We ran DFT (r2SCAN) on Cd2Pd5Ni [I4/mmm, no. 139] (remark: another spin order may be lower) and found that its total magnetic moment is 1.45 μB per formula unit. We ran r2SCAN+rVV10 on WFeCl7 [Ama2, no. 40] and found that its total spin moment is 0.00 μB/formula unit. We ran PBE0 on MgKRbF4 [P-6, no. 174] and found that its magnetic moment is 0.00 μB per formula unit. When Mn2MgAs2 [Cm, no. 8] is calculated with DFT (r2SCAN), the total magnetic moment is 0.00 μB per formula unit. When La2Pt2O7 [Fd-3m] is calculated with DFT (LDA), the magnetic moment is 0.00 μB/formula unit. When Cu3Ti2 [P4/nmm, no. 129] is calculated with MS-PBEl, the net magnetic moment is 0.39 μB/formula unit. When AlRh2Sc [P63/mmc, no. 194] is calculated with DFT (r2SCAN), the total magnetic moment per formula unit is 0.00 μB. We ran DFT (r2SCAN) on EuAgRb2F6 [P-1, no. 2] and found that its total spin moment is 6.0 μB per formula unit.